Calculated properties

Q: What does r²SCAN's bands fitted to HSE06's (with spin-orbit coupling) give for SnAl4Sb2Te (space group I-42m)?
A: The band gap of the bands used, in HSE06 with spin-orbit coupling is 1.43 eV.

Q: What does r²SCAN's bands fitted to HSE06's (with spin-orbit coupling) give for SnNiHf half-Heusler?
A: The band gap of the bands used, in HSE06 with spin-orbit coupling is 0.40 eV.